DFT results

tetragonal InY$_{2}$La (space group No. 119) by r²SCAN → width of the magnon spectrum 446 meV, micromagnetic exchange stiffness 2.3 pJ/m
monoclinic MnN$_{2}$H$_{6}$I$_{2}$ (space group No. 12) by r2SCAN+U+rVV10 → width of the magnon spectrum 2.5 meV